Calculated properties

Rb3Ru2Cl9 (P63/mmc) by HSE06 => computed bandgap energy 1.70 eV
Ba6NiAu3 (P21/c) by r2SCAN => intraband plasma frequency 1.81 eV, √⟨v_F²⟩ 2.82 ×10⁵ m/s, ρ_0 × λ 44.9 ×10⁻¹⁶ Ω m², lowest plasma frequency ω_p 1.55 eV, largest principal plasma frequency 2.11 eV, figure of merit ρλ along the optimal transport axis 35.5 ×10⁻¹⁶ Ω m²